First-principles data

Within DFT-r2SCAN, tetragonal vanadium rhenium boride V2Re3B3 [I4cm, no. 108] is found to have a net moment of 0.00 μB/formula unit.
Ti2Be17 [R-3m] was studied in DFT-r2SCAN, where its net moment equals 0.00 μB/formula unit.
tetragonal Ti-Ag-Cu-W compound TiAgCuW [P4mm, no. 99] was studied in DFT-PBEsol (remark: doubtful), where its net moment equals 0.19 μB/formula unit.
rhombohedral Eu4SeTe3 [R-3m, no. 166] was studied in DFT-r2SCAN (remark: another spin order may be lower), where its net moment equals 28.0 μB/formula unit.
tetragonal iron gallium germanide Fe3Ga2Ge3 [P-4n2, no. 118] was studied in DFT-r2SCAN, where its net moment equals 0.00 μB/formula unit.
Within DFT-HSE06, Ra2Sr2Ta3NbO14 [Pmm2] is found to have a net moment of 0.00 μB/formula unit.
monoclinic yttrium bismuth oxide Y2Bi2O [C2/m, no. 12] was studied in r2SCAN+rVV10, where its net moment equals 0.00 μB/formula unit.
rhombohedral dysprosium thallium selenide DyTlSe2 [R-3m, no. 166] was studied in DFT (LDA) (remark: other calculations of this phase find no net moment), where its net moment equals 5.0 μB/formula unit.
Within DFT-HSE06, cubic manganese telluride [Fm-3m, no. 225] (remark: not the ground state) is found to have a net moment of 4.96 μB/formula unit.
Within DFT-r2SCAN, orthorhombic calcium titanium sulfide Ca2TiS4 [Cmmm, no. 65] is found to have a net moment of 0.00 μB/formula unit.
Within DFT-r2SCAN, tetragonal LaMn2AlGaGe [P4mm, no. 99] (remark: doubtful: it relaxed to a cell whose proportions differ from the given one's by over 8%; another spin order may be lower) is found to have a net moment of 6.11 μB/formula unit.
hexagonal samarium oxide [P-3m1, no. 164] was studied in DFT-HSE06 (remark: other calculations of this phase find no net moment), where its net moment equals 10.0 μB/formula unit.
tetragonal Fe-Pt compound FePt4 [I4/m, no. 87] was studied in DFT-r2SCAN, where its net moment equals 4.8 μB/formula unit.
monoclinic Pt9SiP20 [P21/c, no. 14] was studied in r2SCAN+rVV10, where its net moment equals 0.00 μB/formula unit.
orthorhombic LaSnSbO6 [Pna21, no. 33] was studied in r2SCAN+rVV10, where its net moment equals 0.00 μB/formula unit.
cubic cadmium cobalt chromium oxide CdCoCr4O8 [F-43m, no. 216] was studied in DFT-r2SCAN (remark: another spin order may be lower), where its net moment equals 9.00 μB/formula unit.
Within DFT-PBE, tetragonal holmium titanium silicide HoTiSi [P4/nmm, no. 129] (remark: 4f moments left out) is found to have a net moment of 0.16 μB/formula unit.
rhombohedral iron gallium iridium oxide Fe2GaIrO6 [R3, no. 146] was studied in r2SCAN+U, where its net moment equals 0.00 μB/formula unit.
orthorhombic V-Ga-Sn compound V6GaSn [Pmna, no. 53] was studied in DFT-PBE, where its net moment equals 0.00 μB/formula unit.
Within DFT-r2SCAN, orthorhombic La-Co-Ni compound LaCo2Ni3 [Cmmm, no. 65] is found to have a net moment of 4.30 μB/formula unit.
Within DFT-r2SCAN, orthorhombic lithium bismuth tantalum oxide Li2Bi2Ta2O9 [Pbam, no. 55] is found to have a net moment of 0.00 μB/formula unit.
hexagonal gadolinium tungsten beryllium boride GdW2BeB5 [P63/mmc, no. 194] was studied in DFT-r2SCAN (remark: the magnetic order is undecided), where its net moment equals 0.00 μB/formula unit.
monoclinic lead plutonium oxide PbPuO5 [C2/c, no. 15] was studied in DFT-r2SCAN, where its net moment equals 0.00 μB/formula unit.
Within r2SCAN+rVV10, hexagonal LaP3O9·3H2O [P-6, no. 174] is found to have a net moment of 0.00 μB/formula unit.
Within DFT-r2SCAN, orthorhombic scandium gold telluride Sc7Au2Te2 [Imm2, no. 44] (remark: the magnetic order is undecided) is found to have a net moment of 1.34 μB/formula unit.
monoclinic NaGdMgWO6 [P21, no. 4] was studied in r2SCAN+U, where its net moment equals 0.00 μB/formula unit.
hexagonal barium manganese fluoride Ba4Mn3F14 [P-62m, no. 189] was studied in PBE+U (remark: another spin order may be lower), where its net moment equals 5.00 μB/formula unit.
rhombohedral Zr-Mn-Fe compound Zr2MnFe3 [R-3m, no. 166] was studied in DFT-r2SCAN, where its net moment equals 7.09 μB/formula unit.
BiNi3S2 [I4/mmm] was studied in DFT-r2SCAN (remark: the magnetic order is undecided), where its net moment equals 1.42 μB/formula unit.
cubic Pt-Be-Al compound Pt6BeAl [Fm-3m, no. 225] was studied in DFT-r2SCAN, where its net moment equals 0.00 μB/formula unit.
Within DFT-r2SCAN, cubic manganese nickel antimonide Mn4Ni5Sb4 [P-43m, no. 215] is found to have a net moment of 16.90 μB/formula unit.
orthorhombic nickel iridium chloride NiIrCl5 [Fddd, no. 70] was studied in r2SCAN+U+rVV10 (remark: the magnetic order is undecided), where its net moment equals 2.00 μB/formula unit.